First-principles data

* β-O [R-3m]: PBEsol+D3 unit-cell volume (hexagonal axes, 6 atoms) 117.6 Å³
* NbMo3Se8 [Pmm2]: GFN1-xTB (tight binding) (remark: doubtful: it relaxed to a cell whose proportions differ from the given one's by over 8%) unit-cell volume 230.7 Å³, number of atoms in the cell 12
* gallium aluminum nitride GaAlN2 [Pmc21]: PET-OMat-S (machine-learned potential) unit-cell volume 89.42 Å³, number of atoms in the cell 8, volume per atom 11.18 Å³
* AsGeIr2La [P4/nmm]: DFT (r2SCAN) unit-cell volume 187.8 Å³, number of formula units Z 2
* C3CrMoNW2 [P1]: DFT-PBEsol unit-cell volume (24 atoms) 232.4 Å³
* TiGa3 intermetallic [Pm-3m]: DFT (r2SCAN) unit-cell volume (4 atoms) 61.68 Å³
* barium bismuth antimonide BaBiSb [P21/m]: vdW-DF-cx unit-cell volume 208.9 Å³, number of atoms in the cell 6
* Pb7S5Se2 [R3m]: DFT (r2SCAN) unit-cell volume (hexagonal axes, Z = 3) 1254 Å³
* TaMoN2 [Cmc21]: DFT-PBEsol unit-cell volume 164.7 Å³, number of formula units Z 4
* ZnGaAl intermetallic [P4mm]: PET-MAD-S 1.6 (machine-learned potential) (remark: doubtful: it relaxed to a cell whose proportions differ from the given one's by over 8%) unit-cell volume 51.03 Å³, number of atoms in the cell 3
* CaPdCuZn intermetallic [R3m]: DFT (r2SCAN) unit-cell volume (hexagonal axes) 233.7 Å³, number of formula units Z 3
* GeN4Si2 [P21/m]: SevenNet-l3i5 (machine-learned potential) unit-cell volume (Z = 2) 157.8 Å³